Computed values

When AgSn4 intermetallic (space group Ccce) is calculated with r2SCAN, the cell volume V (Z = 4) is 515.0 Å³ and the volume per atom is 25.75 Å³. When lead(II) titanate (space group R3m) is calculated with revPBE, the cell volume (hexagonal axes, Z = 3) is 199.0 Å³. We ran PBEsol on tungsten digermanide (space group I4/mmm) and found that its cell volume V (Z = 2) is 89.47 Å³ and its volume per atom is 14.91 Å³. When BaCa2PSb (space group P4mm) is calculated with LDA, the unit cell volume is 177.5 Å³ and the number of formula units Z is 1. When bismuth oxyselenide (space group I4/mmm) is calculated with PBEsol, the cell volume is 187.7 Å³ and the number of formula units Z is 2. We ran PBEsol on Mg3Hf2ZrN6 (magnesium hafnium zirconium nitride) (space group C2/m) and found that its unit-cell volume is 267.2 Å³, its number of formula units Z is 2 and its volume per atom is 11.13 Å³. We ran SevenNet-l3i5 (machine-learned potential) on Hf1 La1 N1 O2 (space group Pmma) and found that its unit cell volume is 143.2 Å³ and its number of formula units Z is 2. We ran r²SCAN+rVV10 on KAgUS3 (potassium silver uranium sulfide) (space group P21/m) and found that its unit cell volume is 306.8 Å³ and its number of atoms in the cell is 12. When inyoite (CaB3O3(OH)5·4H2O) is calculated with RPBE (remark: it relaxed far from the starting structure), the cell volume is 1126 Å³ and the number of formula units Z is 4. When Sr3Pd3Zn intermetallic (space group C2/m) is calculated with r2SCAN, the unit cell volume (28 atoms) is 708.1 Å³ and the volume per atom is 25.29 Å³. We ran r²SCAN+rVV10 on AuRuF7 (space group C2/c) and found that its cell volume V is 554.4 Å³ and its number of atoms in the cell is 36. When cubic perovskite CsHgF3 (space group Pm-3m) is calculated with PET-MAD-S 1.6 (machine-learned potential), the unit-cell volume is 96.47 Å³, the number of formula units Z is 1 and the volume per atom is 19.29 Å³. We ran HSE06 on LiCuAl2Se4 (lithium copper aluminum selenide) (space group I-4) and found that its conventional cell volume (16 atoms) is 357.8 Å³ and its volume per atom is 22.36 Å³. We ran r2SCAN on MgMn4BeAs4 (magnesium manganese beryllium arsenide) (space group P-4m2) and found that its cell volume V (Z = 1) is 197.7 Å³. We ran PET-OMat-S (machine-learned potential) on NbW2Co4 intermetallic (space group I4mm) and found that its conventional cell volume is 188.3 Å³ and its number of formula units Z is 2. When YAl3O6 (yttrium aluminum oxide) (space group R3) is calculated with r2SCAN, the conventional cell volume (hexagonal axes, Z = 3) is 288.0 Å³ and the volume per atom is 9.599 Å³.